First-principles data

Ta₄ZrVN₆ in P-6, hexagonal / PBEsol+DMFT / long-time d-shell moment in the paramagnet (maximum over sites): 0.099 μ_B / maximum instantaneous local moment of a d shell: 1.680 μ_B / QP mass enhancement: 1.056
MoCo₂CuAl₄ in R-3m, rhombohedral / PBEsol+DMFT / long-time d-shell moment in the paramagnet (maximum over sites): 0.289 μ_B / maximum instantaneous local moment of a d shell: 1.731 μ_B / QP mass enhancement: 1.304
TiAu₃ in Pm-3m, cubic / PBEsol+DMFT / long-time d-shell moment in the paramagnet (maximum over sites): 1.287 μ_B / maximum instantaneous local moment of a d shell: 1.942 μ_B / QP mass enhancement: 2.015
PdNi₅ in P-3m1, trigonal, (10-10) slab, slab thickness = 4.4 Å / PBEsol+DMFT / long-time d-shell moment in the paramagnet (maximum over sites): 0.876 μ_B / maximum instantaneous local moment of a d shell: 1.045 μ_B
AgTlMnTe₂ in F222, orthorhombic / PBEsol+DMFT / long-time d-shell moment in the paramagnet (maximum over sites): 4.783 μ_B / maximum instantaneous local moment of a d shell: 4.807 μ_B
NbPt₂Se₃Te₃ in Cm, monoclinic / PBEsol+DMFT / long-time d-shell moment in the paramagnet (maximum over sites): 0.235 μ_B / maximum instantaneous local moment of a d shell: 1.750 μ_B / QP mass enhancement: 1.070
2H delafossite copper aluminum oxide / PBEsol+DMFT / long-time d-shell moment in the paramagnet (maximum over sites): 0.000 μ_B / maximum instantaneous local moment of a d shell: 0.363 μ_B
YCo₄Ga in F-43m, cubic, ε_[001] = -3%, uniaxial / PBEsol+DMFT / long-time d-shell moment in the paramagnet (maximum over sites): 0.657 μ_B / maximum instantaneous local moment of a d shell: 1.555 μ_B / QP mass enhancement: 2.135
AlTi₂BiO₆ in I4mm, tetragonal / PBEsol+DMFT / long-time d-shell moment in the paramagnet (maximum over sites): 0.966 μ_B / maximum instantaneous local moment of a d shell: 1.414 μ_B
Mn3P in I-4 / PBEsol+DMFT / long-time d-shell moment in the paramagnet (maximum over sites): 0.735 μ_B / maximum instantaneous local moment of a d shell: 2.158 μ_B / QP mass enhancement: 1.802
Sc2Fe2CoAl in C2/m / PBEsol+DMFT / long-time d-shell moment in the paramagnet (maximum over sites): 1.139 μ_B / maximum instantaneous local moment of a d shell: 2.035 μ_B / QP mass enhancement: 2.375
Sc₂VIr₅B₂ in P4/mbm, tetragonal / PBEsol+DMFT / long-time d-shell moment in the paramagnet (maximum over sites): 0.750 μ_B / maximum instantaneous local moment of a d shell: 1.919 μ_B
Ni₂SnSb in P-6m2, hexagonal, +1.5% isotropic strain within the (11-20) plane / PBEsol+DMFT / long-time d-shell moment in the paramagnet (maximum over sites): 0.066 μ_B / maximum instantaneous local moment of a d shell: 0.964 μ_B / QP mass enhancement: 1.244
full-Heusler MnFe₂Si, -1.6% isotropic strain within the (110) plane / PBEsol+DMFT / long-time d-shell moment in the paramagnet (maximum over sites): 2.609 μ_B / maximum instantaneous local moment of a d shell: 2.967 μ_B
ZrFeCo4 in F-43m, neutral Fe vacancy, 24-atom cell / PBEsol+DMFT / long-time d-shell moment in the paramagnet (maximum over sites): 2.683 μ_B / maximum instantaneous local moment of a d shell: 2.851 μ_B
D019 MoCo₃, +0.5% isotropic strain within the (0001) plane / PBEsol+DMFT / long-time d-shell moment in the paramagnet (maximum over sites): 0.240 μ_B / maximum instantaneous local moment of a d shell: 1.768 μ_B / QP mass enhancement: 1.538